- Nd2Te3 in Pnma: rVV10 volume of the conventional unit cell (Z = 4) 676.8 Å³
- CuHg2InS4 in I-42m: HSE06 volume of the conventional unit cell (16 atoms) 378.6 Å³, volume per atom 23.66 Å³
- Al3GaAs4 in R3m: PBEsol volume of the conventional unit cell (hexagonal axes) 559.4 Å³, number of formula units Z 3
- tetragonal GeZrTi2O8 in No. 115: MACE-MPA-0 (machine-learned potential) volume of the conventional unit cell 130.2 Å³, number of atoms in the cell 12